Researchers measured Mg3B7O13Cl (cubic high-temperature boracite, F-43c, Z = 8, high-temperature form) and found that its unit-cell volume is 1772 Å³.